First-principles data

DFT (r2SCAN) run on YPS [Pnma, no. 62] finished: principal EFG component Vzz at the Y site = -1.86 ×10²¹ V/m², (Vxx − Vyy)/Vzz at the Y site = 0.74, principal EFG component Vzz at the P site = -11.8 ×10²¹ V/m², (Vxx − Vyy)/Vzz at the P site = 0.60, principal EFG component Vzz at the S site = 1.87 ×10²¹ V/m², (Vxx − Vyy)/Vzz at the S site = 0.00
DFT (r2SCAN) run on La7PN5 [Cmcm, no. 63] finished: principal EFG component Vzz at the P site = -2.27 ×10²¹ V/m², (Vxx − Vyy)/Vzz at the P site = 0.13